The (110) surface of tetragonal barium cadmium oxide (BaCdO) (No. 129) was studied in r2SCAN (remark: on (110), with the saddle 0.15 eV below the gas), where its energy barrier for dissociating gaseous NH3 on the surface (r²SCAN) equals 0.00 eV.